Simulation summary

orthorhombic Nb14WIr (Cmmm, no. 65) by DFT-r2SCAN -> PDOS(E_F) of niobium 4d orbitals per eV per atom of Nb 0.88, PDOS(E_F) of tungsten 5d orbitals per eV per atom of W 0.50, PDOS(E_F) of iridium 5d orbitals per eV per atom of Ir 0.30
orthorhombic CrI2F2 (Cmmm, no. 65) by r2SCAN+U+rVV10 -> PDOS(E_F) of chromium 3d orbitals per eV per atom of Cr 0.37, PDOS(E_F) of iodine 5p orbitals per eV per atom of I 0.25, PDOS(E_F) of fluorine 2p orbitals per eV per atom of F 0.021